Calculated properties

Compound & Symmetry & System & Method & Remark & Result \\
\hline
La2AgBi & P4/mmm, No. 123 & - & r²SCAN+rVV10 & - & DOS at the Fermi level (SOC included) 0.62 per eV per atom \\
chalcopyrite lithium gallium telluride & I-42d, No. 122 & - & r²SCAN+rVV10 and r²SCAN & - & centre of the most intense infrared absorption band 324 cm⁻¹; IR intensity of the most intense mode 364 km/mol; total infrared intensity 847 km/mol; highest polar longitudinal optical phonon frequency 345 cm⁻¹ \\
YbNi4Zn & F-43m, No. 216 & on the lattice of YbNi4Au & LDA & doubtful; 4f moments left out & net magnetic moment μ 0.00 μB per atom \\
Mn2NbSe6 & C2/m, No. 12 & - & r²SCAN+rVV10 & - & ħω_p 1.85 eV; root-mean-square Fermi velocity 2.94 ×10⁵ m/s; ρ0λ product 48.0 ×10⁻¹⁶ Ω m²; lowest plasma frequency ωp 1.04 eV; largest principal plasma frequency 2.76 eV; ρ × λ (best axis) 24.9 ×10⁻¹⁶ Ω m² \\